r2SCAN run on Ta3NbCo2 in Fmm2 finished: energy above the hull (EAH) = 1 meV atom⁻¹, energy of cohesion = 6.78 eV atom⁻¹, Fermi-level density of states = 0.80 per eV per atom, Sommerfeld constant without mass enhancement = 11.34 mJ/(mol K²), crystal density = 13.62 g/cm³, E_form (SOC) = -0.168 eV atom⁻¹
r2SCAN run on As1 Pd6 Sr2 in C2/m, monoclinic finished: energy above the hull (EAH) = 58 meV atom⁻¹, energy of cohesion = 4.06 eV atom⁻¹, Fermi-level density of states = 0.51 per eV per atom, Sommerfeld constant without mass enhancement = 10.80 mJ/(mol K²), crystal density = 8.58 g/cm³
r2SCAN run on YRh4Zn8 in I4/mmm finished: energy above the hull (EAH) = 31 meV atom⁻¹, energy of cohesion = 3.36 eV atom⁻¹, Fermi-level density of states = 0.32 per eV per atom, Sommerfeld constant without mass enhancement = 9.8 mJ/(mol K²), crystal density = 8.54 g/cm³
r2SCAN run on Nb1 Ni1 Si2 in P4/nmm, tetragonal finished: energy above the hull (EAH) = 29 meV atom⁻¹, energy of cohesion = 5.69 eV atom⁻¹, Fermi-level density of states = 0.34 per eV per atom, Sommerfeld constant without mass enhancement = 3.20 mJ/(mol K²), crystal density = 6.28 g/cm³
r2SCAN run on La2 Ni3 Si6 in Cmmm, orthorhombic finished: energy above the hull (EAH) = 0.0 meV atom⁻¹, energy of cohesion = 5.24 eV atom⁻¹, Fermi-level density of states = 0.27 per eV per atom, Sommerfeld constant without mass enhancement = 7.0 mJ/(mol K²), crystal density = 5.68 g/cm³
r2SCAN run on Ir4 La1 Sc5 in P4/mmm, tetragonal finished: energy above the hull (EAH) = 41 meV atom⁻¹, energy of cohesion = 6.15 eV atom⁻¹, Fermi-level density of states = 0.33 per eV per atom, Sommerfeld constant without mass enhancement = 7.7 mJ/(mol K²), crystal density = 9.75 g/cm³, E_form (SOC) = -0.882 eV atom⁻¹
r2SCAN run on YCu3Pd4O12 in Im-3 finished: energy above the hull (EAH) = 51 meV atom⁻¹, energy of cohesion = 4.30 eV atom⁻¹, Fermi-level density of states = 0.27 per eV per atom, Sommerfeld constant without mass enhancement = 12.6 mJ/(mol K²), crystal density = 7.10 g/cm³
r²SCAN+rVV10 run on Cr1 Nb2 S4 Se2 in Pm, monoclinic finished: energy above the hull (EAH) = 98 meV atom⁻¹, energy of cohesion = 4.88 eV atom⁻¹, Fermi-level density of states = 0.26 per eV per atom, Sommerfeld constant without mass enhancement = 5.49 mJ/(mol K²), crystal density = 4.83 g/cm³
r2SCAN run on Gd4RhCd in F-43m finished: energy above the hull (EAH) = 0.0 meV atom⁻¹, energy of cohesion = 4.23 eV atom⁻¹, Fermi-level density of states = 0.55 per eV per atom, Sommerfeld constant without mass enhancement = 7.74 mJ/(mol K²), crystal density = 8.69 g/cm³
r2SCAN run on Au3 Ga1 Sn2 in I4/mmm, tetragonal finished: energy above the hull (EAH) = 85 meV atom⁻¹, energy of cohesion = 3.35 eV atom⁻¹, Fermi-level density of states = 0.38 per eV per atom, Sommerfeld constant without mass enhancement = 5.34 mJ/(mol K²), crystal density = 11.35 g/cm³, E_form (SOC) = -0.073 eV atom⁻¹
r2SCAN run on C3 Ga1 Ti6 in P2₁/m, monoclinic finished: energy above the hull (EAH) = 106 meV atom⁻¹, energy of cohesion = 6.10 eV atom⁻¹, Fermi-level density of states = 0.49 per eV per atom, Sommerfeld constant without mass enhancement = 11.6 mJ/(mol K²), crystal density = 4.97 g/cm³
r2SCAN run on Mg2Pt5CuB2 in P4/mbm finished: energy above the hull (EAH) = 22 meV atom⁻¹, energy of cohesion = 5.38 eV atom⁻¹, Fermi-level density of states = 0.17 per eV per atom, Sommerfeld constant without mass enhancement = 3.9 mJ/(mol K²), crystal density = 13.84 g/cm³, E_form (SOC) = -0.541 eV atom⁻¹
r2SCAN run on LaNiPd in Immm finished: energy above the hull (EAH) = 90 meV atom⁻¹, energy of cohesion = 4.75 eV atom⁻¹, Fermi-level density of states = 0.68 per eV per atom, Sommerfeld constant without mass enhancement = 4.77 mJ/(mol K²), crystal density = 8.03 g/cm³
r2SCAN run on Ag2 Ca3 Ge4 in C2/m, monoclinic finished: energy above the hull (EAH) = 42 meV atom⁻¹, energy of cohesion = 3.56 eV atom⁻¹, Fermi-level density of states = 0.38 per eV per atom, Sommerfeld constant without mass enhancement = 8.01 mJ/(mol K²), crystal density = 5.22 g/cm³
r2SCAN run on La3Pd20Ge6 in Fm-3m finished: energy above the hull (EAH) = 0.0 meV atom⁻¹, energy of cohesion = 4.71 eV atom⁻¹, Fermi-level density of states = 0.38 per eV per atom, Sommerfeld constant without mass enhancement = 25.8 mJ/(mol K²), crystal density = 10.04 g/cm³
r²SCAN+rVV10 run on Ag5 Br8 Cu1 in I4̄, tetragonal finished: energy above the hull (EAH) = 38 meV atom⁻¹, energy of cohesion = 2.65 eV atom⁻¹, Fermi-level density of states = 0.67 per eV per atom, Sommerfeld constant without mass enhancement = 22.0 mJ/(mol K²), crystal density = 5.72 g/cm³